First-principles data

At the r²SCAN level, a (31-1)-oriented surface of Sn₂Hf₃S₈ (C2/m, #12) (outermost layer S, subsurface S and Hf) shows a Δz of surface S (positive away from the slab center) of -0.10 Å. According to r²SCAN, an O self-interstitial (Oᵢ) in hexagonal La₂O₃ (P-3m1, #164) has a metastable ε(+/0) − Ev of -0.03 eV, a metastable ε(0/-) − Ev of 1.86 eV and a metastable ε(-/2-) − Ev of 1.01 eV. According to r²SCAN, TiGe2 (Cmcm) (no spin) has an E_form of -0.40 eV per atom. At the r2SCAN+D4 level, Cu2CoSnS4 (I-42m) (remark: without LO-TO splitting) shows a highest phonon wavenumber at q = 0 (without LO–TO splitting) of 350 cm-1. At the r2SCAN+rVV10 level, a (110)-oriented surface of Cr₄GeTe₈ (F-43m, #216) (outermost layer Te (out of CrTe₂), subsurface CrTe (out of CrTe₂) and Cr₂GeTe₄) shows an azimuthally averaged tensile surface stress of 0.7 N/m. According to r²SCAN, InZnBa (P-6m2, #187) has an E_form of -0.40 eV per atom. At the r²SCAN level, InZnIrCa (Cmc2₁, #36) shows a dNN(Ir–Zn) of 2.63 Å, a dNN(Ir–In) of 2.71 Å and a dNN(Ca–Ir) of 2.94 Å. At the PET-OMAD-S (machine-learned potential) level, a (010)-oriented surface of Al₃In₂P₃As₂ (Cm, #8) (film thickness 8.1 Å) shows a surface energy γ of 0.76 J m⁻². At the GGA-PBEsol level, Ga₂In₂PSb₃ (P3m1, #156) (uniaxial [0001] strain of -0.8%) shows a lowest q = 0 optical phonon frequency ν_opt (minus sign if imaginary) of 25.18 cm-1. According to HSE, Ga₃InAu₄Hf₄ (P-43m, #215) (4 GPa) has a lowest q = 0 optical phonon frequency ν_opt (minus sign if imaginary) of 87.18 cm-1. At the HSE06+D3(BJ) level, Pt₂TaS₃Te₃ (Cm, #8) shows a calculated bandgap energy of 0.00 eV. According to HSE, the N vacancy (V_{N}) in Ga₃InN₄ (P3m1, #156) (1b position, fractional coordinates 1/3, 2/3, 0.92) (remark: further charges may be stable) has an ε(+/0) − Ev of 1.84 eV and an Ec − ε(+/0) of 0.02 eV. At the r2SCAN+U level, CuAs₂O₆ (P4₂/mnm, #136) shows a mean-field ordering temperature of 84 K, a Weiss temperature θW of -82 K, a bandwidth of spin-wave excitations of 44 meV and a maximum magnon velocity of 29 km s⁻¹. At the TM level, Ga₆ScY₂ (P6/mmm, #191) (remark: doubtful: it relaxed to a cell whose proportions differ from the given one's by over 8%) shows an electronic density of states near the Fermi level (within about 0.2 eV) of 0.436 states/eV per atom. According to r2SCAN+rVV10, an Al(111)/CdO(100) junction (remark: this method failed a lab check: work of separation) has a work of separation (WoS) of 1.63 J m⁻². At the r²SCAN level, Ni₂BaP₂ (Fddd, #70) shows an unscreened free-electron (Drude) plasma energy of 3.38 eV, a lowest principal unscreened plasma frequency of 3.06 eV, an energy of the lowest plasmon mode of 14.44 eV, a −Re(ε)/Im(ε) at a wavelength of 633 nm of 0.72, a solar absorptance of an opaque sample of 42 % and a daylight transmission at 10 nm thickness of 55 %. At the GGA-PBEsol level, CdMgSSe (Pmm2, #25) (ε_biax = -0.8% in the (010) plane) shows a lowest q = 0 optical phonon frequency ν_opt (minus sign if imaginary) of 62.33 cm-1, an average κL at 300 K of 7.606 W/(m·K) and a directionally averaged lattice thermal conductivity at 300 K without isotope scattering of 7.835 W/(m·K). According to HSE, Ni₄PtPd₂Fe (Pmmm, #47) (with the lattice vectors of FeCo₂PtNi₄) has a magnetic moment per atom of 0.98 Bohr magnetons per atom. At the r2SCAN+rVV10 level, Ca₈Sb₅S (I-4, #82) shows an E_form of -1.35 eV per atom. At the GGA-PBEsol level, U₂N₃ (P-3m1, #164) shows an electronic density of states near the Fermi level (within about 0.4 eV) of 1.271 states/eV per atom, a spin polarization near the Fermi level of 59.87 % and a maximum local spin moment of 1.107 Bohr magnetons. According to r2SCAN+rVV10 with HSE06 band edges, Nb₄AlC₃(0001) on a cubic GeTe(111) substrate (remark: this method failed a lab check: a barrier's change between two metals on one substrate) has a Schottky barrier Φn of 0.07 eV and a Schottky barrier Φp of 0.21 eV. At the HSE06 with spin–orbit coupling level, conduction electrons in In₂TeS₄ (I4/m, #87) shows a maximum PF/τ at 300 K of 8.9 ×10¹⁰ W/(m K² s), a maximum PF/τ at 600 K of 22 ×10¹⁰ W/(m K² s) and a maximum PF/τ at 900 K of 34 ×10¹⁰ W/(m K² s). According to r2SCAN+rVV10, CrFe3As3 (C2/m) has a crystallographic density Dx of 7.15 g/cm^3, an energy relative to the most stable decomposition products of 70 meV atom⁻¹, an E_coh per atom of 4.08 eV per atom and an electronic density of states at the Fermi level N(EF) of 0.44 per eV per atom. According to r2SCAN+rVV10, In5Bi3 (Cmmm) has a hyperbolic bandwidth of 0.00 eV and a mean ε2 over 800–2500 nm (interband only, no Drude term) of 85.